Simulation summary

Rb$_3$BeH$_5$ in I4/mcm, No. 140 | r2SCAN shifted to the HSE06 gap | refractive index for 589 nm light polarised normal to the c axis 1.66 | refractive index n$_c$ at 589 nm 1.68
RaCaMgAs$_2$ in Cmc2$_1$, No. 36 | r2SCAN+rVV10 shifted to the HSE06 gap | refractive index at 589 nm for light polarized along a 3.38 | real part of the refractive index for E ∥ b at 589 nm 3.60 | refractive index n$_c$ at 589 nm 3.30